DFT results

Fm-3m Rb2O(110) on I-42d CuInS2(110); r²SCAN+rVV10; work of separation W<sub>sep</sub> 1.01 J/m^2; minimum interfacial distance 1.98 Å; dipole potential step across the interface -2.10 eV
Ti3AlC (Pm-3m), dilute Co solute; r2SCAN meta-GGA (remark: it replaces Al); enthalpy of dissolution per solute atom at saturation 0.82 eV; volume change -2.7 Å³ per solute atom; magnetic moment of the solute atom 1.9 μB
SnRhIn<sub>6</sub>Cu<sub>8</sub>O<sub>16</sub> (No. 2); r2SCAN meta-GGA; D<sub>calc</sub> 6.44 g/cc; decomposition energy ΔE<sub>d</sub> (compound minus competing phases) 63 meV per atom; energy of cohesion 4.34 eV atom⁻¹; DOS(E<sub>F</sub>) 0.03 per eV per atom
ScMgCsF<sub>6</sub> (No. 74); r2SCAN meta-GGA; m*<sub>h</sub>,∥c 16 mₑ; hole effective mass along the a axis 19 mₑ; hole effective mass along [010] 32 mₑ
CePuI4 (Imma); r²SCAN+U; theoretical band gap 0.00 eV
Bi<sub>2</sub>Pb<sub>4</sub>S<sub>7</sub> (No. 166); r²SCAN+rVV10; electron band mass 0.31 mₑ
ZnCa<sub>2</sub>P<sub>2</sub> (No. 36); r²SCAN shifted to the HSE06 gap; refractive index for 589 nm light polarised parallel to the a-axis 3.29; real part of the refractive index for E ∥ b at 589 nm 3.36; refractive index for 589 nm light polarised parallel to the c-axis 3.35
AuVZr<sub>2</sub> (No. 123); r2SCAN meta-GGA; average Bader charge of Zr 1.03 e; average Bader charge of V -0.38 e; average Bader charge of Au -1.67 e